First-principles data

* monoclinic Cs2RbHf3Ge3SbO16 (space group Cc): r²SCANh, of the electrons alone, at long wavelengths birefringence 0.011, index of refraction 1.574
* Ba2Hf7O16 (space group R-3): HSE06, of the electrons alone, at long wavelengths birefringence 0.041, index of refraction 2.027